Computed values

| formula | symmetry | theory | cell volume V (Z = 16) [Å³] |
|---|---|---|---|
| GeS3Se | No. 1 | r2SCAN+rVV10 | 2002 |